First-principles data

B2 FeRh (space group Pm-3m)
functional: DFT-r2SCAN
bulk modulus B: 216 GPa

Ni3(AsO4)2 (nickel(II) arsenate) (space group Cmce, No. 64)
functional: r2SCAN+U+rVV10
bulk modulus B: 156 GPa

Ga2SeS2 (space group Imm2, No. 44)
functional: DFT-r2SCAN
bulk modulus B: 36 GPa

TiSeS4 (space group P2/m, No. 10)
functional: HSE06+D3
bulk modulus B: 33 GPa